Task: estimate the r²SCAN+rVV10 result for CrS2 (space group R3m, #160).
Answer: unit-cell volume (hexagonal axes, 9 atoms) 152.1 Å³